Task: estimate the PBEsol+D3(BJ) result for Zn2MgO3 (space group P-3m1).
Answer: unit-cell volume 56.29 Å³ and number of atoms in the cell 6

Q: What does r2SCAN+rVV10 give for triclinic C7H9AgF4O4S2 (space group P-1)?
A: The cell volume is 571.3 Å³ and the number of atoms in the cell is 54.

Q: What does mBEEF give for monoclinic Cs2BaZn2Se4 (space group C2/m)?
A: The conventional cell volume (Z = 2) is 621.8 Å³ and the volume per atom is 34.54 Å³.

Q: What does r2SCAN-L give for tetragonal ScHfNi (space group P4/nmm)?
A: The conventional cell volume (6 atoms) is 117.9 Å³.

Task: estimate the optB88-vdW result for vysotskite (PdS).
Answer: volume of the unit cell (Z = 8) 284.0 Å³

Task: estimate the PBEsol result for orthorhombic Hf2ZrSnO8 (space group Pmm2).
Answer: volume of the conventional unit cell (Z = 1) 133.2 Å³

Task: estimate the r2SCAN result for hexagonal TiNbAl (space group P6_3/mmc).
Answer: cell volume V (Z = 2) 100.2 Å³

Task: estimate the PET-OMAD-S (machine-learned potential) result for Ge3Si (space group C2/m).
Answer: unit cell volume 351.6 Å³ and number of formula units Z 4

Task: estimate the r2SCAN+rVV10 result for triclinic Ag2HgAuI6 (space group P1).
Answer: volume of the unit cell (Z = 1) 348.4 Å³

Task: estimate the r2SCAN result for rhombohedral RbSc(SeO3)2 (space group R-3m).
Answer: unit cell volume (hexagonal axes, 30 atoms) 496.5 Å³

Task: estimate the PBEsol result for HfTi2Nb2N5 (space group R3m).
Answer: unit cell volume (hexagonal axes, 30 atoms) 306.0 Å³ and volume per atom 10.20 Å³

Q: What does PBEsol give for orthorhombic Fe3Se2 (space group Cmcm)?
A: The unit cell volume (20 atoms) is 265.3 Å³.

Q: What does SevenNet-0 (machine-learned potential) give for tetragonal HfSn3O8 (space group P-4m2)?
A: The unit cell volume is 141.4 Å³ and the number of formula units Z is 1.

Task: estimate the optB88-vdW result for cubic In (space group I-43d).
Answer: unit cell volume (12 atoms) 342.9 Å³

Q: What does PET-OMAD-S (machine-learned potential) give for orthorhombic TaIr2WO8 (space group Cmm2) (remark: doubtful: it relaxed to a cell whose proportions differ from the given one's by over 8%)?
A: The unit cell volume is 266.7 Å³ and the number of atoms in the cell is 24.

Q: What does RPBE give for orthorhombic CsGdHgSe3 (space group Cmcm)?
A: The cell volume V (Z = 4) is 856.3 Å³.